formula, symmetry, case, functional, result
ZrPoS, P3m1, -, r²SCAN+rVV10, energy above hull 33 meV/atom; cohesive energy 5.11 eV/atom; states at Fermi level 0.26 per eV per atom; unenhanced Sommerfeld coefficient 1.80 mJ/(mol K²); density 6.60 g/cm³; formation energy with spin-orbit coupling -1.226 eV/atom
Sr2Ir3PdSn4 intermetallic, No. 115, -, r2SCAN meta-GGA, energy above hull 12 meV/atom; cohesive energy 4.79 eV/atom; states at Fermi level 0.66 per eV per atom; unenhanced Sommerfeld coefficient 15.5 mJ/(mol K²); density 9.80 g/cm³; formation energy with spin-orbit coupling -0.561 eV/atom
Ca2Ag2Au15 intermetallic, No. 166, -, r2SCAN meta-GGA, energy above hull 27 meV/atom; cohesive energy 3.50 eV/atom; states at Fermi level 0.24 per eV per atom; unenhanced Sommerfeld coefficient 10.8 mJ/(mol K²); density 14.51 g/cm³; formation energy with spin-orbit coupling -0.284 eV/atom
lithium cerium manganese selenide Li3Ce2MnSe6, No. 12, -, r2SCAN meta-GGA, energy above hull 25 meV/atom; cohesive energy 4.20 eV/atom; states at Fermi level 0.87 per eV per atom; unenhanced Sommerfeld coefficient 24.6 mJ/(mol K²); density 4.96 g/cm³
PdAu intermetallic, No. 227, periodic 2/2 multilayer, PBEsol+DMFT, electronic heat capacity coefficient γ 2.498 mJ/(mol K²)
LaZrZn2 intermetallic, No. 123, -, r2SCAN meta-GGA, energy above hull 54 meV/atom; cohesive energy 3.41 eV/atom; states at Fermi level 0.71 per eV per atom; unenhanced Sommerfeld coefficient 6.68 mJ/(mol K²); density 6.83 g/cm³
Ba12Sr3In, P4/mmm, -, r2SCAN meta-GGA, energy above hull 42 meV/atom; cohesive energy 2.08 eV/atom; states at Fermi level 0.54 per eV per atom; unenhanced Sommerfeld coefficient 20.3 mJ/(mol K²); density 3.53 g/cm³
Sc2Rh6C, Fm-3m, -, r2SCAN meta-GGA, energy above hull 0.0 meV/atom; cohesive energy 6.06 eV/atom; states at Fermi level 0.56 per eV per atom; unenhanced Sommerfeld coefficient 11.97 mJ/(mol K²); density 9.56 g/cm³